r2SCAN run on tetragonal B2NAs in P-4m2 finished: volume of the unit cell = 38.29 Å³, number of atoms in the cell = 4
r2SCAN+rVV10 run on cubic Zn15RhTe16 in I-43m finished: volume of the unit cell (Z = 2) = 1796 Å³
r2SCAN run on CsCuI2 in P4/nmm finished: volume of the unit cell = 309.2 Å³, number of formula units Z = 2
r2SCAN run on monoclinic WSi2O6 in C2/c finished: volume of the unit cell (36 atoms) = 408.0 Å³
r2SCAN run on tetragonal Sr2Ca2Sb2S in I4/mmm finished: volume of the unit cell = 463.7 Å³, number of formula units Z = 2, volume per atom = 33.12 Å³
HSE06 run on orthorhombic Ba3SSe2 in Immm finished: volume of the unit cell (12 atoms) = 422.6 Å³
PBE+D3(BJ) run on orthorhombic Ta2NiS5 in Cmcm finished: volume of the unit cell (Z = 4) = 605.7 Å³, volume per atom = 18.93 Å³
r2SCAN+rVV10 run on rhombohedral LiGeP in R3m finished: volume of the unit cell (hexagonal axes) = 166.7 Å³, number of atoms in the cell = 9
r2SCAN+D3(BJ) run on monoclinic AuAsSe in Cm finished: volume of the unit cell (Z = 4) = 254.3 Å³, volume per atom = 21.19 Å³
BLYP run on cubic HgTe in F-43m finished: volume of the unit cell = 313.9 Å³, number of atoms in the cell = 8
PET-MAD-S 1.6 (machine-learned potential) run on tetragonal AuGaTe2 in I4/mcm (remark: doubtful: it relaxed to a cell whose proportions differ from the given one's by over 8%) finished: volume of the unit cell = 405.9 Å³, number of formula units Z = 4
SevenNet-l3i5 (machine-learned potential) run on tetragonal CaNi2Ge2 in I4/mmm finished: volume of the unit cell = 167.9 Å³, number of formula units Z = 2